First-principles data

Sr2GeS4 [P21/m] was studied in the RPA on the bulk modulus (on r²SCAN's orbitals), where its bulk modulus K calculated within the RPA equals 39.7 GPa.